Simulation summary

β-Li3PO4 (Pmn21) was studied in r2SCAN meta-GGA, where its electron effective mass m* equals 0.63 m0.
LiAc2USe6 (R3) was studied in r2SCAN+rVV10, where its electron effective mass m* equals 6.00 m0.
Within HSE06 with spin-orbit coupling where it matters, over all directions, MgGa2SnAs4 (I-42m) (carriers: electrons) is found to have an electron effective mass m* of 0.08 m0.
Within DFT-LDA, GaAl4P5 (I-4m2, tetragonal) (remark: doubtful) is found to have an electron effective mass m* of 0.33 m0.
Within r2SCAN meta-GGA, La2InGaO6 (P21/c, monoclinic) is found to have an electron effective mass m* of 0.52 m0.
Within GGA-PBEsol, Mg8SeTe7 (Fmm2, orthorhombic) is found to have an electron effective mass m* of 0.18 m0.
Within r2SCAN+U, dirubidium uranium hexafluoride (Immm, orthorhombic) is found to have an electron effective mass m* of 39.00 m0.
Dy2OS2 (Pnma) was studied in r2SCAN meta-GGA, where its electron effective mass m* equals 0.52 m0.
Within GGA-PBEsol, Sc2Hf2O7 (Fd-3m, cubic) is found to have an electron effective mass m* of 0.64 m0.
Within r2SCAN meta-GGA, LiZrIrPb (F-43m, cubic) (remark: doubtful: two programs disagree under PBEsol) is found to have an electron effective mass m* of 0.84 m0.
Within r2SCAN+rVV10, C8H8Cl2O4S (P-1, triclinic) is found to have an electron effective mass m* of 8.30 m0.
B2PN (I-42d, tetragonal) was studied in r2SCAN meta-GGA (remark: doubtful), where its electron effective mass m* equals 0.37 m0.
Within r2SCAN meta-GGA, Bi2Pd3O8 (C2/m, monoclinic) is found to have an electron effective mass m* of 1.00 m0.
Within r2SCAN+rVV10, Ba5SiBi2 (Pnma, orthorhombic) is found to have an electron effective mass m* of 0.81 m0.
Al4Se3SH4 (P1, triclinic) was studied in r2SCAN+D3(BJ) (remark: doubtful), where its electron effective mass m* equals 0.82 m0.
Within OFR2, CuInSiSe4 (I-4) is found to have an electron effective mass m* of 0.18 m0.
Rb2TiP2 (Ibam) was studied in r2SCAN+rVV10, where its electron effective mass m* equals 2.20 m0.
ZnGaAlSO3 (P1, triclinic) was studied in MS-PBEl, where its electron effective mass m* equals 0.31 m0.
Within r2SCAN meta-GGA, AgPuMo2O8 (I-4, tetragonal) is found to have an electron effective mass m* of 6.80 m0.
MnV(PO4)2 (P21/m, monoclinic) was studied in r2SCAN+U, where its electron effective mass m* equals 5.90 m0.
Within r2SCAN meta-GGA, NbO2F (P212121) is found to have an electron effective mass m* of 1.60 m0.
Tl3Mg2VF9 (P-3m1, trigonal) was studied in r2SCAN+U, where its electron effective mass m* equals 0.44 m0.
Within r2SCAN+U, Sn2MoO6 (P42/mnm, tetragonal) is found to have an electron effective mass m* of 24.00 m0.
sodium tetraselenophosphate (Pmn21, orthorhombic) was studied in GGA-PBEsol, where its electron effective mass m* equals 0.38 m0.
CsGdTeSe (P63mc, hexagonal) was studied in r2SCAN+rVV10, where its electron effective mass m* equals 0.58 m0.
C18H18Br2N2O2 (P-1, triclinic) (under 2 GPa) was studied in HSE06+D3(BJ) (remark: doubtful), where its electron effective mass m* equals 3.02 m0.
PdH2S4O14 (P21/c, monoclinic) was studied in r2SCAN+rVV10, where its electron effective mass m* equals 45.00 m0.
Cd3GeBr8 (R-3m, rhombohedral) was studied in r2SCAN+rVV10, where its electron effective mass m* equals 0.33 m0.
Within r2SCAN meta-GGA, K2CaCeO4 (P2/m, monoclinic) is found to have an electron effective mass m* of 29.00 m0.
Within r2SCAN meta-GGA, Cu3TaTeS3 (R3m, rhombohedral) is found to have an electron effective mass m* of 1.20 m0.
C12H20N2O2S (P21, monoclinic) was studied in r2SCAN+rVV10, where its electron effective mass m* equals 3.70 m0.
Within r2SCAN+rVV10, CuNpCl5 (C2/c, monoclinic) is found to have an electron effective mass m* of 7.80 m0.